Calculated properties

ilmenite-type magnesium metagermanate by HSE06+D3 => total magnetic moment 0.00 μB per formula unit
CuZn2GaTe4 (space group I-42m) by r2SCAN meta-GGA => total spin moment 0.00 μB per formula unit